First-principles data

LiLuC in F4̄3m, No. 216, start: r²SCAN by derived from G₀W₀@r2SCAN -> calculated G0W0 bandgap mismatch relative to a target of 2.3 eV 0.89 eV